Simulation summary

EuPt2 (space group Fd-3m), Fe substituting for Pt, 1 in 16
functional: HSEsol
remark: doubtful
density of electronic states g(E) within roughly 0.4 eV on either side of the Fermi level: 0.513 states/eV per atom

SrGaO(BO3) (space group Pbam)
functional: r²SCAN
number of 2p electrons per oxygen atom in filled states: 5.0
occupied O 2p band centre relative to the VBM: -2.04 eV

V3Pb (space group Cmcm), fixed Ti3Pb cell
functional: GGA-PBEsol
softest optical mode frequency at q = 0 (negative if unstable): -143.2 cm-1

LiScSb (space group P4/nmm)
functional: r2SCAN+rVV10
mean atomic volume: 20.7 A^3/atom